DFT results

Crystal & Functional & Remark & Refractive index at 1550 nm \\
\hline
amorphous As22Se62Si16 & r2SCAN with HSE06's shift & a learned potential made the glass & 2.427 \\
amorphous Te0.9Si0.1 & r2SCAN with HSE06's shift & a learned potential made the glass & 4.551 \\
amorphous Ge11Sb30Se59 & r2SCAN with HSE06's shift & a learned potential made the glass & 3.080 \\